{"compound": "Ni2Mn3V3O12", "space_group": "P1", "method": "r2SCAN+rVV10", "unit cell volume [Å³]": 195.8, "number of atoms in the cell": 20}
{"compound": "Ti3Nb4WC8", "space_group": "I4/mmm", "method": "DFT-r2SCAN", "unit cell volume (Z = 2) [Å³]": 343.4}